Q: What does SCAN give for Mo1 N2 O2 Y2 (P-6m2) (remark: another spin order may be lower)?
A: The net moment per formula unit is 1.09 μB.